DFT results

DFT-r2SCAN run on iron(III) iodide (#162) (remark: other calculations of this phase find no net moment) finished: magnetic moment = 5.0 μB/formula unit